Compound & Space group & Functional & Valence-band separation Ev1 − Ev2 [eV] \\
\hline
Tl₂Ca₂USe₆ & C2/m, monoclinic & r²SCAN+rVV10 & 0.11 \\